First-principles data

r2SCAN+rVV10 run on monoclinic GaTe [C2/m] finished: volume of the conventional unit cell = 730.8 Å³, number of formula units Z = 12
EAM (force field) run on Ag₃CuTi₂ [#187] finished: volume of the conventional unit cell (Z = 1) = 102.0 Å³
r²SCAN run on GePdZr [#62] finished: volume of the conventional unit cell = 205.6 Å³, number of atoms in the cell = 12, volume per atom = 17.13 Å³
r²SCAN run on LaNi₂ [#191] finished: volume of the conventional unit cell (Z = 1) = 57.39 Å³
GGA-PBE run on In4Sb2AsP [P-42m] finished: volume of the conventional unit cell (8 atoms) = 256.9 Å³
r²SCAN run on Cu₂HgSe₄Si [#121] finished: volume of the conventional unit cell = 360.2 Å³, number of atoms in the cell = 16
HSE06 run on AcCuOS [P4/nmm] finished: volume of the conventional unit cell (Z = 2) = 145.5 Å³, volume per atom = 18.19 Å³
GGA-PBEsol run on Cd5Se2Te3 [Imm2] finished: volume of the conventional unit cell = 632.4 Å³, number of atoms in the cell = 20
GGA-PBEsol run on MgCoB [P4/nmm] finished: volume of the conventional unit cell = 68.56 Å³, number of atoms in the cell = 6, volume per atom = 11.43 Å³
PBE+D3(BJ) run on MgO₄Sn₃ [#25] finished: volume of the conventional unit cell (Z = 1) = 137.4 Å³
r2SCAN+U+rVV10 run on PbMnCl4 [I41/amd] finished: volume of the conventional unit cell (Z = 4) = 710.9 Å³
r2SCAN+rVV10 run on C₁₂H₁₄N₂NiO₄ [#15] finished: volume of the conventional unit cell = 1232 Å³, number of atoms in the cell = 132